We ran r2SCAN+rVV10 on AuTlTe (space group P6₃/mmc, hexagonal) and found that its Au d-band centre (occupied states only) is -4.45 eV.